crystal  space group  system  method  remark  result
Na2AgAsSe4  I-4  on the lattice of Na2AgAsS4  PBEsol  -  lowest optical-branch frequency at the BZ center (negative for an imaginary mode) -53.59 cm⁻¹
Cu₆TaNbS₈  P-4m2, tetragonal  -  r²SCAN  -  Cu phonon band center 127 cm⁻¹; Ta phonon band center 165 cm⁻¹; Nb phonon band center 241 cm⁻¹; S phonon band center 271 cm⁻¹
YMgPdCu  F-43m, cubic  -  r²SCAN  -  intraband plasma frequency 6.23 eV; root-mean-square Fermi velocity 6.77 ×10⁵ m/s; electrical resistivity times electron MFP 9.15 ×10⁻¹⁶ Ω m²
La₇Y  Fm-3m, cubic  -  r²SCAN  -  elastic modulus c11 35.9 GPa; elastic modulus c12 19.6 GPa; elastic modulus c44 17.1 GPa
ZnGaAlO₄  Imma, orthorhombic  missing Al atom (V_Al)  r2SCAN with HSE06 band edges  -  photoluminescence linewidth at 300 K for recombination of a conduction-band electron with the defect in charge state -2 0.67 eV
a-HfO₂–BaO–SiO₂ (78 mol% HfO₂, 11 mol% BaO, 11 mol% SiO₂)  -  -  r2SCAN+rVV10  a learned potential made the glass  mass density ρm 7.996 g/cm³; modulus of elasticity in tension 116.251 GPa; avg. CN of cations 6.293; avg. bond length 2.189 angstrom; energy of formation -3.609 eV per atom
Ba3SnTa2O9  P-3m1  -  r²SCAN  -  first-neighbor distance r(Ta–O) 1.91 angstrom; first-neighbor distance r(Sn–O) 2.38 angstrom; first-neighbor distance r(Ba–O) 2.89 angstrom
MgAlIO6  P-31c  -  r²SCAN  -  modulus of the aluminum nuclear quadrupole coupling e²Qq/h 2.38 MHz; highest ν_NQR(Al) 0.714 MHz; EFG Vzz (I) 1.56 ×10²¹ V/m²; η of the EFG at I 0.00; modulus of the iodine nuclear quadrupole coupling e²Qq/h 25.9 MHz; highest ν_NQR(I) 7.77 MHz